Crystal & Symmetry & Method & Remark & Result \\
\hline
InAl3As4 & I-42m & r²SCAN & - & unit cell volume (16 atoms) 385.6 Å³; volume per atom 24.10 Å³ \\
CuZn2O3 & P3m1 & GGA-PBE & - & unit cell volume (6 atoms) 73.02 Å³ \\
CoLi$_5$F$_8$ & R-3m, #166 & PBE+U & - & unit cell volume (hexagonal axes) 433.4 Å³; number of atoms in the cell 42; volume per atom 10.32 Å³ \\
orthorhombic tridymite (silicon(IV) oxide) & C222$_1$, #20 & PET-OMat-S (machine-learned potential) & - & unit cell volume 374.7 Å³; number of formula units Z 8 \\
Ti$_2$FeS$_2$Se$_2$ & C2/m, #12 & MACE-MPA-0 (machine-learned potential) & - & unit cell volume (Z = 2) 243.2 Å³ \\
Hg$_2$Ti$_2$O$_9$P$_2$ & I4/m, #87 & r2SCAN+rVV10 & - & unit cell volume 474.9 Å³; number of formula units Z 2 \\
RhRuBa$_2$Ge$_2$ & P-4m2, #115 & r²SCAN & doubtful: it relaxed to a cell whose proportions differ from the given one's by over 8% & unit cell volume (Z = 1) 176.0 Å³; volume per atom 29.33 Å³ \\
C$_4$H$_{12}$Br$_4$FeAs & F-43m, #216 & rVV10 & - & unit cell volume (Z = 4) 1307 Å³ \\
In$_6$PAs$_4$Sb & P3m1, #156 & r²SCAN & - & unit cell volume 349.4 Å³; number of formula units Z 1 \\
Pt$_2$Mg$_5$ & Ibam, #72 & r²SCAN & - & unit cell volume 506.0 Å³; number of formula units Z 4 \\
AgPd$_4$Ca$_2$As$_3$ & P-4m2, #115 & r²SCAN & - & unit cell volume (Z = 1) 191.7 Å³; volume per atom 19.17 Å³ \\
Ga$_2$MnNb$_6$ & P-62m, #189 & r²SCAN & - & unit cell volume 150.8 Å³; number of atoms in the cell 9 \\
Ti2ZrMo2 & R-3m & MACE-MPA-0 (machine-learned potential) & - & unit cell volume (hexagonal axes, Z = 3) 261.5 Å³ \\
TaLaBa$_2$O$_6$ & Fm-3m, #225 & PET-OMAD-S (machine-learned potential) & - & unit cell volume 661.4 Å³; number of formula units Z 4 \\
TaIn$_3$Se$_4$ & I-43m, #217 & B3LYP & - & unit cell volume (Z = 2) 548.5 Å³; volume per atom 34.28 Å³ \\
LiRaFeF6 & P312 & r²SCAN & - & unit cell volume (9 atoms) 138.0 Å³ \\
lanthanum silver oxysulfide & P3m1, #156 & GGA-PBE & - & unit cell volume 89.72 Å³; number of atoms in the cell 4; volume per atom 22.43 Å³ \\
Sc$_6$AsS$_5$ & C2/m, #12 & PET-MAD-S 1.6 (machine-learned potential) & - & unit cell volume (24 atoms) 435.8 Å³; volume per atom 18.16 Å³ \\
NbSi$_4$C$_3$Ge$_2$ & P3m1, #156 & rVV10 & - & unit cell volume (10 atoms) 146.8 Å³ \\
InSn$_2$Au$_3$ & P-6m2, #187 & AM05 & doubtful: it relaxed to a cell whose proportions differ from the given one's by over 8% & unit cell volume (Z = 1) 128.3 Å³; volume per atom 21.38 Å³ \\
SnAgCuBeTe$_4$ & I-4, #82 & r²SCAN & - & unit cell volume 458.0 Å³; number of atoms in the cell 16 \\
WO2 & I41/amd & r²SCAN & - & unit cell volume (Z = 4) 130.0 Å³ \\
Sn$_4$Ni$_4$Sc$_3$ & Immm, #71 & r²SCAN & - & unit cell volume 396.0 Å³; number of atoms in the cell 22 \\
Cm$_2$Zr$_2$O$_7$ & Fd-3m, #227 & r²SCAN & - & unit cell volume (88 atoms) 1217 Å³; volume per atom 13.83 Å³ \\